Simulation summary

With r²SCANh, we obtain for Zn3MgTe4 (I-42m, no. 121) an ε(0) of 9.3.
Calculations on La4P2TeS (P2/m, no. 10) with r²SCAN+rVV10 yield a Bader volume averaged over La sites of 23.0 Å³, a Bader volume averaged over P sites of 32.5 Å³, a Bader volume averaged over Te sites of 39.8 Å³ and a Bader volume averaged over S sites of 31.7 Å³.
With WC, we obtain for GaScAg2Se4 (I-4, no. 82) a formation energy per atom of -0.66 eV atom⁻¹.
Calculations on BaAu2S2 (I41/amd) with a thermal average over PBEsol's bands (fitted to HSE06's, with spin-orbit coupling) yield an electron conductivity effective mass (HSE06) of 0.500 m_0.